Computed values

Task: estimate the r2SCAN result for a (10-11)-oriented corundum-type Nb₂Mg₄O₉ surface (O (out of 3 O) termination above Mg (out of Mg₂Nb), O (out of 3 O), 2 O (out of 3 O), MgNb (out of Mg₂Nb), 2 O (out of 3 O) and Mg₂Nb).
Answer: outward relaxation of surface O atoms relative to the slab center -0.10 Å

Task: estimate the r2SCAN result for the (010) surface of ZnAlON (space group Pmc21) (ending in Zn over N).
Answer: outward relaxation of surface Zn atoms relative to the slab center -0.31 Å